Simulation summary

SrAuGe [P-6m2]; DFT (r2SCAN); unit cell volume (Z = 1) 74.71 Å³